{"compound": "Ni₈Cr₁₂V₃B₆", "space_group": "#225", "method": "GGA-PBE", "magnetic moment [μB/formula unit]": 0.03}
{"compound": "VNi2Pd", "space_group": "P4/mmm", "method": "r²SCAN+rVV10", "remark": "another spin order may be lower", "magnetic moment [μB/formula unit]": 1.15}
{"compound": "RuMoP₂", "space_group": "#194", "method": "r²SCAN", "magnetic moment [μB/formula unit]": 0.00}
{"compound": "Hf₆TlB₈Bi₃", "space_group": "#187", "method": "r²SCAN+rVV10", "magnetic moment [μB/formula unit]": 0.00}
{"compound": "AgBaP", "space_group": "#194", "method": "GGA-PBEsol", "magnetic moment [μB/formula unit]": 0.00}
{"compound": "CoV", "space_group": "#221", "method": "r²SCAN", "magnetic moment [μB/formula unit]": 1.97}
{"compound": "Ir₃RhFe₃", "space_group": "#176", "method": "r²SCAN", "magnetic moment [μB/formula unit]": 0.00}
{"compound": "Zn2HfO4", "space_group": "C2/m", "method": "r²SCAN", "magnetic moment [μB/formula unit]": 0.00}
{"compound": "Fe₂Zr₂GeSi", "space_group": "#174", "method": "r²SCAN", "magnetic moment [μB/formula unit]": 0.00}
{"compound": "Ca₄Al₆O₁₃ (C4A3)", "space_group": "#217", "method": "r²SCAN", "magnetic moment [μB/formula unit]": 0.00}
{"compound": "ThCe₃O₈", "space_group": "#221", "method": "r²SCAN", "magnetic moment [μB/formula unit]": 0.00}
{"compound": "GaPt₂Sc", "space_group": "#63", "method": "r²SCAN", "magnetic moment [μB/formula unit]": 0.00}
{"compound": "GdRu3", "space_group": "Pm-3m", "method": "PBEsol+U", "remark": "another spin order may be lower", "magnetic moment [μB/formula unit]": 6.32}
{"compound": "BeP2N4", "space_group": "R-3", "method": "r²SCAN", "magnetic moment [μB/formula unit]": 0.00}
{"compound": "SnCdF₄", "space_group": "#39", "method": "r²SCAN+rVV10", "magnetic moment [μB/formula unit]": 0.00}
{"compound": "Sn₄TeS₃", "space_group": "#2", "method": "r²SCAN+rVV10", "magnetic moment [μB/formula unit]": 0.00}
{"compound": "CsSnF3", "space_group": "R3m", "method": "HSE06+D3", "magnetic moment [μB/formula unit]": 0.00}
{"compound": "Cu₄Ru₂Ba₂As₃P₂", "space_group": "#139", "method": "r²SCAN", "magnetic moment [μB/formula unit]": 0.00}
{"compound": "MnCdSeTe", "space_group": "#8", "method": "HSE", "magnetic moment [μB/formula unit]": 0.00}
{"compound": "Ru7Pt", "space_group": "Im-3m", "method": "LDA (VWN)", "magnetic moment [μB/formula unit]": 0.00}
{"compound": "MoFeO₄Br", "space_group": "#44", "method": "r²SCAN+U+rVV10", "magnetic moment [μB/formula unit]": 0.00}
{"compound": "L12 Ni3Fe", "space_group": "Pm-3m", "method": "revPBE", "magnetic moment [μB/formula unit]": 4.83}
{"compound": "Am(SO₄)₂·4H₂O", "space_group": "#70", "method": "r²SCAN+rVV10", "magnetic moment [μB/formula unit]": 5.00}
{"compound": "Cs₃ICl₂", "space_group": "#123", "method": "r²SCAN+rVV10", "magnetic moment [μB/formula unit]": 0.00}
{"compound": "IrCo₂", "space_group": "#8", "method": "r²SCAN", "magnetic moment [μB/formula unit]": 4.33}
{"compound": "TiMnO4", "space_group": "Cmmm", "method": "LAK", "remark": "other calculations of this phase find no net moment", "magnetic moment [μB/formula unit]": 3.0}
{"compound": "Sc₃Te", "space_group": "#63", "method": "r²SCAN", "magnetic moment [μB/formula unit]": 1.0}
{"compound": "In₃CsTe₅", "space_group": "#8", "method": "r²SCAN+rVV10", "magnetic moment [μB/formula unit]": 0.00}
{"compound": "ThZnTeO₆", "space_group": "#149", "method": "r²SCAN", "magnetic moment [μB/formula unit]": 0.00}
{"compound": "Au₅PtRhFe", "space_group": "#25", "method": "GGA-PBEsol", "remark": "another spin order may be lower", "magnetic moment [μB/formula unit]": 4.22}
{"compound": "cubic double perovskite barium magnesium rhenium oxide", "method": "r²SCAN", "magnetic moment [μB/formula unit]": 1.0}
{"compound": "ZrO(C₂O₄) (zirconyl oxalate)", "space_group": "#15", "method": "r²SCAN+rVV10", "magnetic moment [μB/formula unit]": 0.00}